First-principles data

* Ni3InAl2 (space group P4/mmm, no. 123): PET-OMat-S (machine-learned potential) lowest optical phonon at the zone centre (negative if imaginary) 97.81 cm⁻¹
* CaAgSeI (space group R-3m, no. 166): r2SCAN+D3(BJ) lowest optical phonon at the zone centre (negative if imaginary) 29.79 cm⁻¹
* BaAu2P4 (space group I4/mmm, no. 139): DFT-PBEsol lowest optical phonon at the zone centre (negative if imaginary) 12.18 cm⁻¹, resistivity from phonons at 300 K (in the basal plane) 268.0 μΩ cm, resistivity from phonons at 300 K (along c) 110.1 μΩ cm, electron-phonon coupling constant λ 1.418, electrons' mean free path at 300 K 2.487 nm
* NaAg3HfSe4 (space group P-43m): DFT (LDA) lowest optical phonon at the zone centre (negative if imaginary) 38.61 cm⁻¹, mean electronic relative permittivity 6.139, long-wavelength refractive index (mean over directions) 2.478, birefringence (extraordinary less ordinary index) 0.000
* Ga2NP (space group P3m1, no. 156): PET-OMat-S+D3(BJ) (machine-learned potential) lowest optical phonon at the zone centre (negative if imaginary) 59.33 cm⁻¹
* LaBiAl2O6 (space group R3, no. 146): SevenNet-l3i5 (machine-learned potential) lowest optical phonon at the zone centre (negative if imaginary) 89.15 cm⁻¹
* Nb5Se2 (space group I4/mmm, no. 139): rVV10 lowest optical phonon at the zone centre (negative if imaginary) 24.09 cm⁻¹
* Ni4BC (space group P4/mmm, no. 123), on the lattice of Ag4BC: hybrid DFT (HSE06) lowest optical phonon at the zone centre (negative if imaginary) -336.0 cm⁻¹
* NaBC (space group P-6m2, no. 187): DFT (LDA) lowest optical phonon at the zone centre (negative if imaginary) 235.6 cm⁻¹
* ZrNbRe2 (space group P4/mmm, no. 123): DFT-PBEsol lowest optical phonon at the zone centre (negative if imaginary) 126.4 cm⁻¹
* RhPdCuAl (space group F-43m, no. 216): DFT-PBEsol lowest optical phonon at the zone centre (negative if imaginary) 177.5 cm⁻¹
* MgIn2GeN4 (space group I-42m, no. 121): PET-MAD-S 1.6 (machine-learned potential) lowest optical phonon at the zone centre (negative if imaginary) 142.9 cm⁻¹
* chalcopyrite CdSiAs2 (space group I-42d), +4.5% shear strain between [110] and [001]: DFT (r2SCAN) lowest optical phonon at the zone centre (negative if imaginary) 50.69 cm⁻¹
* Cd2Hg3S5 (space group R3m, no. 160): Stillinger-Weber (force field) lowest optical phonon at the zone centre (negative if imaginary) 36.55 cm⁻¹
* TiSnSe4 (space group C2/m), +2.4% biaxial strain in the (100) plane, other dimensions held: rVV10 lowest optical phonon at the zone centre (negative if imaginary) -71.05 cm⁻¹
* Pt2HfGe2 (space group I4/mmm): DFT-PBEsol lowest optical phonon at the zone centre (negative if imaginary) -33.09 cm⁻¹
* In5N2As3 (space group I-4m2, no. 119): DFT (r2SCAN) (remark: doubtful) lowest optical phonon at the zone centre (negative if imaginary) 41.39 cm⁻¹
* Al2SiTe (space group I-42d): DFT (r2SCAN) lowest optical phonon at the zone centre (negative if imaginary) 81.06 cm⁻¹, mean lattice thermal conductivity at 300 K 15.61 W/(m K), lattice thermal conductivity across the c axis at 300 K 15.66 W/(m K), lattice thermal conductivity along the c axis at 300 K 15.51 W/(m K), mean lattice thermal conductivity at 300 K with a single isotope of each element 16.41 W/(m K)
* CdZr2N (space group R3m, no. 160): PET-OMat-S (machine-learned potential) lowest optical phonon at the zone centre (negative if imaginary) 77.75 cm⁻¹
* NbAsP (space group P4/nmm, no. 129): PET-OMat-S (machine-learned potential) lowest optical phonon at the zone centre (negative if imaginary) 115.7 cm⁻¹
* V2Sn (space group I4/mmm, no. 139), at 6 GPa: hybrid DFT (HSE06) lowest optical phonon at the zone centre (negative if imaginary) 194.1 cm⁻¹
* Ag2CdPbS2Se2 (space group Fmm2, no. 42): PET-OMAD-S (machine-learned potential) lowest optical phonon at the zone centre (negative if imaginary) 27.11 cm⁻¹
* La6InGa (space group P-6m2, no. 187): PET-MAD-S 1.6 (machine-learned potential) lowest optical phonon at the zone centre (negative if imaginary) -43.85 cm⁻¹
* CuInSSe (space group I212121, no. 24), -2.25% uniaxial strain along [001], other dimensions held: DFT (r2SCAN) lowest optical phonon at the zone centre (negative if imaginary) 59.26 cm⁻¹